First-principles data

When S migration by the vacancy mechanism in WSe2 (P63/mmc) (bulk 2H, on Se's site, paired with a vacancy of Se, charge 0) is calculated with hybrid DFT (HSE06), the migration barrier (within the (0 0 1) plane) is 3.38 eV and the top of the highest hop in which the guest moves is 3.38 eV.
We ran DFT (r2SCAN) on K2MgMo2O8·2H2O (P-1) (at 300 K) and found that its median free path (heat carriers) is 12 nm, its median speed (heat carriers) is 2.4 km/s and its median lifetime (heat carriers) is 4.4 ps.
We ran r2SCAN+rVV10 on Ba4AcS5 (I4/m) and found that its volume is 31 Å³/atom.
We ran r2SCAN shifted to the HSE06 gap on Bi2MgHfO6 (P21/c) and found that its onset of direct absorption at 1 per μm is 4.16 eV, its calculated onset above band gap is 0.07 eV, its onset of direct absorption at 10 per μm is 4.43 eV, its direct absorption at 589 nm is 0.00 per μm and its efficiency of an ideal solar cell 0.5 μm thick by direct absorption is 0.0 %.
When NaCdSb (Pnma) is calculated with r2SCAN with spin–orbit coupling (remark: The undoped crystal's own electrons and holes change the coefficient by 10 μV/K or more up to 10¹⁸ per cm³ at 300 K, up to 10¹⁹ at 600 K and up to 10²⁰ at 900 K, and the second set's often at heavier doping and lower temperature too. Those values, of which some even have their sign reversed, hang on the gap, and on giving electrons and holes the same relaxation time. r2SCAN usually makes a gap too narrow. HSE06 gives these bands a gap of 0.43 eV), the undoped conductivity over relaxation time (300 K) is 0.014 ×10¹⁸ per Ω m s, the undoped conductivity over relaxation time (600 K) is 0.44 ×10¹⁸ per Ω m s and the undoped conductivity over relaxation time (900 K) is 1.7 ×10¹⁸ per Ω m s.
When Y2MgNi (P4/mmm) is calculated with DFT (r2SCAN), the shear modulus is 26.6 GPa, the Young's modulus is 68.9 GPa, the Poisson ratio is 0.29, the density is 4.61 g/cm³, the hydrostatic bulk modulus is 53.4 GPa and the universal anisotropy index is 1.1.
When CsSc12Te15 (P-62m) is calculated with r2SCAN+rVV10, the density is 4.90 g/cm³, the energy above competing phases is 35 meV/atom, the cohesive energy is 4.58 eV/atom and the states at Fermi level is 0.31 per eV per atom.
When C10H8O4 (P-1) is calculated with r2SCAN+rVV10, the electron density of states mass is 8.2 m_e, the effective density of conduction states at 300 K is 5.8e+20 per cm³, the distance to the next conduction band is 0.17 eV, the hole mass is 9.2 m_e, the hole density of states mass is 9.4 m_e and the effective density of valence states at 300 K is 7.2e+20 per cm³.
We ran r2SCAN+rVV10 on CaIn2I8 (C2/m) and found that its nearest neighbours (In–I) is 2.69 Å and its nearest neighbours (Ca–I) is 3.12 Å.
We ran r2SCAN with spin–orbit coupling on electrons as charge carriers in GeIr2Se5 (P2/m) (remark: The undoped crystal's own electrons and holes change the coefficient by 10 μV/K or more up to 10¹⁸ per cm³ at 600 K and up to 10¹⁹ at 900 K, and the second set's often at heavier doping and lower temperature too. Those values hang on the gap, and on giving electrons and holes the same relaxation time. r2SCAN usually makes a gap too narrow. HSE06 gives these bands a gap of 1.30 eV) and found that its highest power factor over relaxation time (300 K) is 4.9 ×10¹⁰ W/(m K² s), its highest power factor over relaxation time (600 K) is 10 ×10¹⁰ W/(m K² s) and its highest power factor over relaxation time (900 K) is 16 ×10¹⁰ W/(m K² s).
We ran LDA+SOC on PbZrO3 (Amm2) (-0.75% uniaxial strain along [001]) and found that its calculated band gap is 2.4 eV.
When Na3Ni2FeO6 (C2/m) is calculated with r2SCAN+U, the volume is 10 Å³/atom.